Simulation summary

According to PBEsol, Na2ZnSn2S6 in Fdd2 has a volume of the unit cell (88 atoms) of 2206 Å³ and a volume per atom of 25.07 Å³.
According to MACE-MPA-0 (machine-learned potential), Co$_{6}$N in P$\bar{3}$1m, no. 162 has a volume of the unit cell (7 atoms) of 70.62 Å³.